First-principles data

TlBa3US6 (space group R-3c, No. 167)
functional: r²SCAN+rVV10
electron band mass: 4.60 m0

AlVO3 (space group Pnma)
functional: r²SCAN+U
electron band mass: 2.50 m0

RbNa(BF4)2 (space group R-3m, No. 166)
functional: DFT-r2SCAN
electron band mass: 0.59 m0

NaTl3In2Br6 (space group C2/m, No. 12)
functional: r²SCAN+rVV10
electron band mass: 0.36 m0

MgAg2GeS4 (space group I-42m, No. 121)
functional: DFT-r2SCAN
electron band mass: 0.22 m0

K2CaSnS4 (space group I-42m, No. 121)
functional: r²SCAN+rVV10
electron band mass: 0.52 m0

MgIn2Se2Te2 (space group C2, No. 5)
functional: DFT-PBEsol
electron band mass: 0.13 m0

K2CeAcO4 (space group P2/m)
functional: r²SCAN+U
electron band mass: 0.65 m0

Li2ScAlO4 (space group R-3m, No. 166)
functional: MS-B86bl
electron band mass: 0.58 m0

Na2CaHgSb2 (space group Pmc21)
functional: r²SCAN+rVV10
electron band mass: 0.12 m0

TiRuAl2 (space group F-43m, No. 216)
functional: SCAN
electron band mass: 0.41 m0

C14H8Li2O4 (space group P21/c, No. 14)
functional: r²SCAN+rVV10
electron band mass: 3.30 m0

Pb3Po2I2 (space group C2/m, No. 12)
functional: r²SCAN+rVV10
electron band mass: 0.23 m0

MgAl2Se2S2 (space group C2)
functional: DFT-PBEsol
electron band mass: 0.22 m0

CdSeO4·H2O (space group P21/c, No. 14)
functional: DFT-r2SCAN
electron band mass: 0.44 m0

CaZn2O3 (space group Immm)
functional: HSEsol
electron band mass: 0.32 m0

Na2CdGeS4 (space group I-4, No. 82)
functional: SCAN+rVV10
electron band mass: 0.32 m0

Ba2OSe (space group Cmc21, No. 36)
functional: r²SCAN+rVV10
electron band mass: 0.48 m0

CsRbIn2Br4 (space group C2)
functional: LAK
electron band mass: 0.64 m0

CeMg2H7 (space group P41212, No. 92)
functional: DFT-r2SCAN
electron band mass: 15.00 m0

MnPaTiO6 (space group C2/c)
functional: r²SCAN+U
electron band mass: 3.10 m0

C13H8BrN3O (space group P-1, No. 2)
functional: r²SCAN+rVV10
electron band mass: 4.80 m0

BaZrV2O8 (space group P-3m1, No. 164)
functional: DFT-r2SCAN
electron band mass: 1.40 m0

VHTeSe (space group R3m)
functional: r²SCAN+rVV10
electron band mass: 0.83 m0

K3Na2AuP2 (space group P63/mmc)
functional: r²SCAN+rVV10
electron band mass: 0.31 m0

Ca2PtO4 (space group Cmmm, No. 65)
functional: vdW-DF2
electron band mass: 1.24 m0

SrPb2SnCl8 (space group Pmmm)
functional: r²SCAN+rVV10
electron band mass: 0.46 m0

Al4Se4TeS (space group Pmm2, No. 25), +3% biaxial strain in the (100) plane, other dimensions held
functional: mBJ
electron band mass: 0.31 m0

C6H6CdN4 (space group P-1, No. 2)
functional: r²SCAN+rVV10
electron band mass: 8.60 m0

C7H13Cl3HgN2 (space group Cc)
functional: r²SCAN+rVV10
electron band mass: 2.70 m0

BaSrSi4O4N4 (space group P1, No. 1)
functional: DFT-r2SCAN
electron band mass: 1.30 m0

Ag2HgGeS4 (space group I-4, No. 82)
functional: MS1
electron band mass: 0.11 m0